r2SCAN run on FeCo10B3 [Fm-3m] finished: density = 8.13 g/cc, decomposition energy (negative if stable) = 71 meV per atom, E_coh = 5.12 eV atom⁻¹, electronic DOS g(EF) = 0.95 per eV per atom
r²SCAN+rVV10 run on rock-salt SnTe finished: density = 6.46 g/cc, decomposition energy (negative if stable) = -39 meV per atom, E_coh = 3.27 eV atom⁻¹, electronic DOS g(EF) = 0.00 per eV per atom; vs measured: density 6.48 g/cm³, cohesive energy 568 kJ/mol (heats of formation)